Computed values

crystal	space group	functional	result
Sr6Ag5Au	Cmmm	r2SCAN meta-GGA	mean interband ε″ (800–2500 nm) 3.0
orthorhombic perovskite CaOsO₃	-	r2SCAN meta-GGA	B/G 2.64; longitudinal wave speed cL 6.10 km s⁻¹; transverse elastic wave velocity vt 3.06 km s⁻¹; Debye sound velocity vD 3.43 km s⁻¹; θD 453 K; κ_min 1.3 W/(m K)